Calculated properties

V4CoOs3 (Im-3m, cubic) by HSE06 (remark: another spin order may be lower) -> magnetic moment per formula unit 4.50 μB